We ran r2SCAN meta-GGA on In3LaO9Y2 (P63cm, hexagonal) and found that its total magnetization per formula unit is 0.00 μ_B.
When Mg3Nb2O8 (C2/m) is calculated with r2SCAN meta-GGA, the magnetic moment is 0.00 μB/formula unit.
When defect chalcopyrite cadmium thiogallate (I-4, tetragonal) is calculated with vdW-DF3-opt2, the total magnetic moment is 0.00 μB/formula unit.
When Hf3Mn4Al (R-3m) is calculated with DFT (PBEsol) (remark: another spin order may be lower), the magnetic moment is 4.56 μB/formula unit.
We ran r2SCAN+rVV10 on Y2ZrGeTe6 (C2) and found that its net magnetic moment is 0.00 μB/formula unit.
When Sc3Se4 (I4/mmm, tetragonal) is calculated with r2SCAN meta-GGA, the net magnetic moment is 0.00 μB per formula unit.
We ran r2SCAN meta-GGA on N4YZr3 (Pm-3m, cubic) and found that its magnetic moment per formula unit is 0.00 μB.
When rubidium tetrachlorocuprate (Rb2CuCl4) (Cmce, orthorhombic) is calculated with DFT (PBE), the net moment is 0.00 μB/formula unit.